Calculated properties

With DFT-r2SCAN, we obtain for a small hole polaron in Ba2GaNbO6 (Fm-3m) a trapping energy of 0.32 eV, an Et − Ev of 1.19 eV, a lattice deformation energy of 0.87 eV and a migration barrier of 0.05 eV. With r²SCAN+rVV10 shifted to the HSE06 gap, we obtain for Tl2O (R-3m) a calculated absorption onset energy minus bandgap of 0.24 eV, a direct absorption onset at α = 10 μm⁻¹ of 1.29 eV, an α_direct at λ = 589 nm of 29 per μm and an ideal PCE at 0.5 μm absorber thickness (direct transitions only) of 24.5 %. With DFT-r2SCAN, we obtain for FeCoB (1 1 0) (Fmmm) an electron work function of 4.22 eV. With DFT-PBEsol, we obtain for Pt4Ag7 (Cm) a formation enthalpy of 0.00 eV atom⁻¹. Calculations on Ir2TiSn (I4/mmm) with DFT-r2SCAN yield a principal EFG component Vzz at the Ti site of -1.99 ×10²¹ V/m², an electric field gradient asymmetry η at the titanium nucleus of 0.00, a modulus of the titanium nuclear quadrupole coupling e²Qq/h of 11.9 MHz, a highest ν_NQR(Ti) of 2.54 MHz, a principal EFG component Vzz at the Sn site of 4.28 ×10²¹ V/m² and an electric field gradient asymmetry η at the tin nucleus of 0.00. Calculations on ZrTiGa (P63/mmc) with DFT-r2SCAN yield a L* (CIELAB colour) of 77, an a* value of -1, a CIE b* of 0.00 and a CIELAB chroma C* of 1. Calculations on MgMnPd6 (P4/mmm) with DFT-r2SCAN yield a formation enthalpy of -0.41 eV atom⁻¹. Calculations on La2OS2 (Pnma) (calculated at 600 K) with DFT-r2SCAN yield a phononic part of the thermal conductivity for heat flow along the crystallographic a axis of 0.85 W m⁻¹ K⁻¹, a b-direction phonon thermal conductivity kph of 2.5 W m⁻¹ K⁻¹ and a lattice thermal conductivity κl in the c direction of 1.4 W m⁻¹ K⁻¹. Calculations on Ca2Au3ZnGe4 (P-4m2) with DFT-r2SCAN yield a Re εr at 633 nm wavelength of 2.5 and an imaginary permittivity ε″ at 633 nm of 13. With r²SCAN+rVV10, we obtain for Tl2CaPbI6 (R3) an iodine 5p occupation number per atom of 5.4 and a centroid of the occupied I 5p PDOS (E_VBM = 0) of -1.38 eV. Calculations on PtAuZn2 (Pmm2) with DFT-r2SCAN yield a bandgap calculated with spin–orbit coupling (SOC) of 0.00 eV. With r²SCAN+rVV10 shifted to the HSE06 gap, we obtain for C16H14N2O3S2 (P-1) a direct absorption onset at α = 1 μm⁻¹ of 3.57 eV, a calculated absorption onset energy minus bandgap of 0.06 eV, a direct absorption onset at α = 10 μm⁻¹ of 3.62 eV, an α_direct at λ = 589 nm of 0.00 per μm and an ideal PCE at 0.5 μm absorber thickness (direct transitions only) of 1.0 %.